First-principles data

NiAs-type MoN (space group #194); r2SCAN; conventional cell volume 40.35 Å³; number of formula units Z 2
Ga$_2$LiRh (space group #225); r2SCAN+rVV10; unit cell volume (16 atoms) 214.6 Å³; volume per atom 13.41 Å³
Pb3Ti2SnO9 (space group P4mm); PBEsol; volume of the conventional unit cell 193.3 Å³; number of formula units Z 1
PbO (space group C2/c); r2SCAN+rVV10; unit-cell volume (Z = 32) 1217 Å³
Ni$_2$PdPt (space group #166); EAM (force field); unit cell volume (hexagonal axes) 154.6 Å³; number of atoms in the cell 12
PTa (space group #11); PET-OMAD-S (machine-learned potential); cell volume (4 atoms) 59.96 Å³
CGe$_2$Si$_2$ (space group #8); r2SCAN+rVV10; cell volume 334.1 Å³; number of atoms in the cell 20; volume per atom 16.71 Å³
ordered SrSe$_{0.8}$Te$_{0.2}$ (space group #87); r2SCAN; unit cell volume (20 atoms) 644.9 Å³